Simulation summary

## MgZr5 (space group P-62m, hexagonal)
DFT (r2SCAN) results
states at the Fermi level per eV per atom of its element (Zr 4d): 0.79

## BaScCo4P4 (space group P4/mmm, tetragonal)
DFT (r2SCAN) results
states at the Fermi level per eV per atom of its element (Ba 5d): 0.27
states at the Fermi level per eV per atom of its element (Sc 3d): 0.52
states at the Fermi level per eV per atom of its element (Co 3d): 0.59
states at the Fermi level per eV per atom of its element (P 3p): 0.22

## MnPd5In4 (space group P4/mmm, tetragonal)
DFT (r2SCAN) results
states at the Fermi level per eV per atom of its element (Mn 3d): 0.27
states at the Fermi level per eV per atom of its element (Pd 4d): 0.22
states at the Fermi level per eV per atom of its element (In 5s): 0.086
states at the Fermi level per eV per atom of its element (In 5p): 0.32

## YMn6Si6 (space group P6/mmm, hexagonal)
DFT (r2SCAN) results
states at the Fermi level per eV per atom of its element (Y 4d): 0.18
states at the Fermi level per eV per atom of its element (Mn 3d): 0.32
states at the Fermi level per eV per atom of its element (Si 3p): 0.073

## CsTlPuTe3 (space group P2_1/m, monoclinic)
r²SCAN+rVV10 results
states at the Fermi level per eV per atom of its element (Tl 6s): 0.12
states at the Fermi level per eV per atom of its element (Tl 6p): 0.052
states at the Fermi level per eV per atom of its element (Pu 6d): 0.078
states at the Fermi level per eV per atom of its element (Pu 5f): 1.45
states at the Fermi level per eV per atom of its element (Te 5s): 0.002
states at the Fermi level per eV per atom of its element (Te 5p): 0.17

## ErHCl (space group R-3m, rhombohedral)
r²SCAN+rVV10 results
states at the Fermi level per eV per atom of its element (Er 5d): 0.41
states at the Fermi level per eV per atom of its element (H 1s): 0.001
states at the Fermi level per eV per atom of its element (Cl 3p): 0.009

## Cs3In2Br7 (space group I4/mmm)
r²SCAN+rVV10 results
states at the Fermi level per eV per atom of its element (In 5s): 0.49
states at the Fermi level per eV per atom of its element (In 5p): 0.085
states at the Fermi level per eV per atom of its element (Br 4p): 0.11

## CePd2Si (space group Pnma, orthorhombic)
DFT (r2SCAN) results
states at the Fermi level per eV per atom of its element (Ce 5d): 0.52
states at the Fermi level per eV per atom of its element (Ce 4f): 1.02
states at the Fermi level per eV per atom of its element (Pd 4d): 0.17
states at the Fermi level per eV per atom of its element (Si 3p): 0.39

## YCu5Al (space group Pnma, orthorhombic)
DFT (r2SCAN) results
states at the Fermi level per eV per atom of its element (Y 4d): 0.81
states at the Fermi level per eV per atom of its element (Cu 3d): 0.13
states at the Fermi level per eV per atom of its element (Al 3p): 0.74

## Mg7Ga (space group P-6m2, hexagonal)
DFT (r2SCAN) results
states at the Fermi level per eV per atom of its element (Ga 4s): 0.072
states at the Fermi level per eV per atom of its element (Ga 4p): 0.49

## Sc3RhPd2Sn3 (space group P-62m, hexagonal)
DFT (r2SCAN) results
states at the Fermi level per eV per atom of its element (Sc 3d): 0.44
states at the Fermi level per eV per atom of its element (Rh 4d): 0.17
states at the Fermi level per eV per atom of its element (Pd 4d): 0.080
states at the Fermi level per eV per atom of its element (Sn 5s): 0.010
states at the Fermi level per eV per atom of its element (Sn 5p): 0.14

## Sr2Zn2In (space group Cmmm, orthorhombic)
DFT (r2SCAN) results
states at the Fermi level per eV per atom of its element (Sr 4d): 0.56
states at the Fermi level per eV per atom of its element (Zn 3d): 0.005
states at the Fermi level per eV per atom of its element (In 5s): 0.036
states at the Fermi level per eV per atom of its element (In 5p): 0.64

## Ce4UO10 (space group I4/m, tetragonal)
r²SCAN+U results
states at the Fermi level per eV per atom of its element (Ce 5d): 0.018
states at the Fermi level per eV per atom of its element (Ce 4f): 1.80
states at the Fermi level per eV per atom of its element (U 6d): 0.009
states at the Fermi level per eV per atom of its element (U 5f): 0.17
states at the Fermi level per eV per atom of its element (O 2p): 0.014

## CaPdAs2 (space group Cmcm, orthorhombic)
DFT (r2SCAN) results
states at the Fermi level per eV per atom of its element (Ca 3d): 0.11
states at the Fermi level per eV per atom of its element (Pd 4d): 0.070
states at the Fermi level per eV per atom of its element (As 4s): 0.031
states at the Fermi level per eV per atom of its element (As 4p): 0.16

## MgZrPd2Ag2In2 (space group P-4m2, tetragonal)
DFT (r2SCAN) results
states at the Fermi level per eV per atom of its element (Zr 4d): 0.97
states at the Fermi level per eV per atom of its element (Pd 4d): 0.18
states at the Fermi level per eV per atom of its element (Ag 4d): 0.055
states at the Fermi level per eV per atom of its element (In 5s): 0.030
states at the Fermi level per eV per atom of its element (In 5p): 0.39

## Ce6PuMg2 (space group C2/m)
DFT (r2SCAN) results
states at the Fermi level per eV per atom of its element (Ce 5d): 0.50
states at the Fermi level per eV per atom of its element (Ce 4f): 1.10
states at the Fermi level per eV per atom of its element (Pu 6d): 0.27
states at the Fermi level per eV per atom of its element (Pu 5f): 0.59

## Y2Cu3Si (space group Fmmm, orthorhombic)
DFT (r2SCAN) results
states at the Fermi level per eV per atom of its element (Y 4d): 1.02
states at the Fermi level per eV per atom of its element (Cu 3d): 0.12
states at the Fermi level per eV per atom of its element (Si 3p): 0.46

## InSn2Bi (space group Pmmn, orthorhombic)
r²SCAN+rVV10 results
states at the Fermi level per eV per atom of its element (In 5s): 0.13
states at the Fermi level per eV per atom of its element (In 5p): 0.24
states at the Fermi level per eV per atom of its element (Sn 5s): 0.068
states at the Fermi level per eV per atom of its element (Sn 5p): 0.36
states at the Fermi level per eV per atom of its element (Bi 6s): 0.039
states at the Fermi level per eV per atom of its element (Bi 6p): 0.46

## Rh2CrSb (space group I4/mmm, tetragonal)
DFT (r2SCAN) results
states at the Fermi level per eV per atom of its element (Rh 4d): 0.63
states at the Fermi level per eV per atom of its element (Cr 3d): 0.79
states at the Fermi level per eV per atom of its element (Sb 5s): 0.007
states at the Fermi level per eV per atom of its element (Sb 5p): 0.12

## L21 ScNi2In
DFT (r2SCAN) results
states at the Fermi level per eV per atom of its element (Sc 3d): 0.51
states at the Fermi level per eV per atom of its element (Ni 3d): 0.59
states at the Fermi level per eV per atom of its element (In 5s): 0.041
states at the Fermi level per eV per atom of its element (In 5p): 0.42

## Sc4BBi2 (space group I4/mmm, tetragonal)
DFT (r2SCAN) results
states at the Fermi level per eV per atom of its element (Sc 3d): 1.10
states at the Fermi level per eV per atom of its element (B 2p): 0.052
states at the Fermi level per eV per atom of its element (Bi 6s): 0.006
states at the Fermi level per eV per atom of its element (Bi 6p): 0.042

## BaSr2Mg2In2 (space group R-3m, rhombohedral)
DFT (r2SCAN) results
states at the Fermi level per eV per atom of its element (Ba 5d): 0.31
states at the Fermi level per eV per atom of its element (Sr 4d): 0.45
states at the Fermi level per eV per atom of its element (In 5s): 0.008
states at the Fermi level per eV per atom of its element (In 5p): 0.34

## Sc3Ni2RuGa3 (space group P-62m)
DFT (r2SCAN) results
states at the Fermi level per eV per atom of its element (Sc 3d): 0.61
states at the Fermi level per eV per atom of its element (Ni 3d): 0.31
states at the Fermi level per eV per atom of its element (Ru 4d): 0.70
states at the Fermi level per eV per atom of its element (Ga 4s): 0.019
states at the Fermi level per eV per atom of its element (Ga 4p): 0.53

## Rb4NaCr3Br12 (space group Im-3m, cubic)
r²SCAN+U+rVV10 results
states at the Fermi level per eV per atom of its element (Cr 3d): 0.32
states at the Fermi level per eV per atom of its element (Br 4p): 0.037

## Sr2AgAl7 (space group P4mm)
DFT (r2SCAN) results
states at the Fermi level per eV per atom of its element (Sr 4d): 0.24
states at the Fermi level per eV per atom of its element (Ag 4d): 0.039
states at the Fermi level per eV per atom of its element (Al 3p): 0.20

## Y3Rh2IrIn3 (space group P-62m, hexagonal)
DFT (r2SCAN) results
states at the Fermi level per eV per atom of its element (Y 4d): 0.64
states at the Fermi level per eV per atom of its element (Rh 4d): 0.38
states at the Fermi level per eV per atom of its element (Ir 5d): 0.49
states at the Fermi level per eV per atom of its element (In 5s): 0.039
states at the Fermi level per eV per atom of its element (In 5p): 0.54

## SrBi2ScO6 (space group R3)
DFT (r2SCAN) results
states at the Fermi level per eV per atom of its element (Sr 4d): 0.006
states at the Fermi level per eV per atom of its element (Bi 6s): 0.069
states at the Fermi level per eV per atom of its element (Bi 6p): 0.012
states at the Fermi level per eV per atom of its element (Sc 3d): 0.022
states at the Fermi level per eV per atom of its element (O 2p): 0.063

## HfMnCo2 (space group Fm-3m, cubic)
DFT (r2SCAN) results
states at the Fermi level per eV per atom of its element (Hf 5d): 0.38
states at the Fermi level per eV per atom of its element (Mn 3d): 0.22
states at the Fermi level per eV per atom of its element (Co 3d): 0.18

## ScHfS3 (space group P-6c2)
DFT (r2SCAN) results
states at the Fermi level per eV per atom of its element (Sc 3d): 0.46
states at the Fermi level per eV per atom of its element (Hf 5d): 0.37
states at the Fermi level per eV per atom of its element (S 3p): 0.065

## Pd12Pt3Zn (space group P4/mmm, tetragonal)
DFT (r2SCAN) results
states at the Fermi level per eV per atom of its element (Pd 4d): 1.42
states at the Fermi level per eV per atom of its element (Pt 5d): 1.70
states at the Fermi level per eV per atom of its element (Zn 3d): 0.010

## Cu2ScSb2O4Se2 (space group I4/mmm, tetragonal)
r²SCAN+rVV10 results
states at the Fermi level per eV per atom of its element (Cu 3d): 0.29
states at the Fermi level per eV per atom of its element (Sc 3d): 0.016
states at the Fermi level per eV per atom of its element (Sb 5s): 0.034
states at the Fermi level per eV per atom of its element (Sb 5p): 0.036
states at the Fermi level per eV per atom of its element (O 2p): 0.015
states at the Fermi level per eV per atom of its element (Se 4p): 0.52

## Ba2IrO3 (space group Immm, orthorhombic)
DFT (r2SCAN) results
states at the Fermi level per eV per atom of its element (Ba 5d): 0.040
states at the Fermi level per eV per atom of its element (Ir 5d): 1.01
states at the Fermi level per eV per atom of its element (O 2p): 0.16